First-principles data

Task: estimate the r2SCAN+rVV10 result for Fm-3m MgS(100) on Pbcn CaNb2O6(010).
Answer: work of separation 1.30 J/m^2, shortest nearest-neighbor distance across the interface 1.98 angstrom and dipole potential step across the interface -0.23 eV

Q: What does PBEsol give for Au3GeBi2 (space group I4/mmm, no. 139)?
A: The atomic volume is 23.0 Å^3/atom.

Q: What does r2SCAN give for LaPdGa (space group Pnma)?
A: The L* value is 77, the colour parameter a* is 0.00, the CIELAB b* (+ yellow, − blue) is 4 and the chroma C* is 4.

Q: What does r2SCAN+rVV10 give for CuBe4N3 (space group R-3m)?
A: The formation energy per atom is -0.95 eV atom⁻¹.

Q: What does r2SCAN give for HfNiCuSi2 (space group I-4m2)?
A: The λ_ep is 0.19, the Σλ_ν/λ for the three lowest phonon branches (ν = 1–3) is 37 %, the critical temperature for superconductivity is 0.00 K, the T_c^aniso is 0.00 K, the γ (with electron-phonon mass enhancement) is 3.4 mJ/(K² mol of formula units) and the spin-summed density of states at the Fermi energy is 0.24 per eV per atom.

Task: estimate the r2SCAN result for the (023) facet of La4GeS2 (space group Cmcm, no. 63).
Answer: electron work function 2.64 eV

Task: estimate the r2SCAN result for ZrAg5 (space group C2/m, no. 12).
Answer: N_4d(E_F) of Zr in states/(eV·Zr atom) 1.35 and N_4d(E_F) of Ag in states/(eV·Ag atom) 0.051

Task: estimate the LDA+U result for La2NiPtO6 (space group C2/m) (spins up-up-down).
Answer: calculated bandgap 1.57 eV

Q: What does PBEsol+DMFT give for BaSrNiVO6 (space group F-43m, no. 216)?
A: The largest local d moment surviving at long times in the paramagnet is 0.854 μB, the largest instantaneous d-electron local moment is 1.434 μB and the effective mass enhancement is 2.615.

Task: estimate the r2SCAN result for Pd3In2Se2 (space group R-3m).
Answer: stiffness coefficient c11 101 GPa, stiffness coefficient c12 61.5 GPa, stiffness coefficient c13 55.2 GPa, stiffness coefficient c33 130 GPa, stiffness coefficient c44 27.0 GPa and stiffness coefficient c14 -10.5 GPa

Q: What does r2SCAN give for Mn2Pd2Pt (space group Immm)?
A: The manganese electric field gradient (V_zz) is -1.82 ×10²¹ V/m², the Mn-site field-gradient asymmetry parameter is 0.62, the Mn quadrupolar coupling constant C_Q (absolute value) is 14.6 MHz, the highest pure quadrupole resonance frequency of manganese is 4.10 MHz, the palladium electric field gradient (V_zz) is 2.29 ×10²¹ V/m² and the Pd-site field-gradient asymmetry parameter is 0.31.

Q: What does r2SCAN+U give for CaCoTeO6 (space group Cc, no. 9)?
A: The B/G ratio is 1.94, the compressional wave velocity is 6.38 km s⁻¹, the sound velocity v_T (shear mode) is 3.52 km s⁻¹, the average sound speed v_avg is 3.93 km s⁻¹, the Θ_D is 508 K and the minimum lattice thermal conductivity is 1.4 W m⁻¹ K⁻¹.

Q: What does r2SCAN+rVV10 give for Li2CdSiSe4 (space group Pmn2_1, no. 31)?
A: The formation energy per atom is -0.95 eV atom⁻¹.

Task: estimate the r2SCAN result for NaLiZnP2O7 (space group C222_1, no. 20).
Answer: Li quadrupolar coupling constant C_Q (absolute value) 0.093 MHz, highest pure quadrupole resonance frequency of lithium 0.047 MHz, zinc electric field gradient (V_zz) -0.63 ×10²¹ V/m², Zn-site field-gradient asymmetry parameter 0.52, Zn quadrupolar coupling constant C_Q (absolute value) 1.85 MHz and highest pure quadrupole resonance frequency of zinc 0.530 MHz

Q: What does r2SCAN give for ScTi2Cu4 (space group I4/mmm, no. 139)?
A: The calculated bandgap is 0.00 eV.

Q: What does r2SCAN give for CaPb2SnTe4 (space group P4/mmm, no. 123) (biaxially strained by +1.2% in the (001) plane)?
A: The a-axis length is 4.620 angstrom, the c lattice constant is 12.98 angstrom, the mass density is 6.495 g/cm^3, the average nearest-neighbor distance is 3.243 angstrom, the shortest bond length from Ca to its first coordination sphere is 3.244 angstrom and the longest Ca–X distance (X = first-shell neighbor) is 3.267 angstrom.